r²SCAN predicts that Ge1 Y2 Zn3 in #25 has an Y 4d projected DOS at the Fermi level (states/eV per Y atom) of 1.05, a Zn 3d projected DOS at the Fermi level (states/eV per Zn atom) of 0.014, a Ge 4s projected DOS at the Fermi level (states/eV per Ge atom) of 0.009 and a Ge 4p projected DOS at the Fermi level (states/eV per Ge atom) of 0.12. r²SCAN gives Ni1 Pt2 in #71 a Ni 3d projected DOS at the Fermi level (states/eV per Ni atom) of 1.25 and a Pt 5d projected DOS at the Fermi level (states/eV per Pt atom) of 0.81.